compound  symmetry  method  result
Ti4RhC2S  P-6m2  r2SCAN  cell volume (Z = 1) 100.4 Å³; volume per atom 12.55 Å³
IrCr2SbO8  Cmmm, orthorhombic  CHGNet 0.3.0 (machine-learned potential)  cell volume 264.8 Å³; number of atoms in the cell 24; volume per atom 11.03 Å³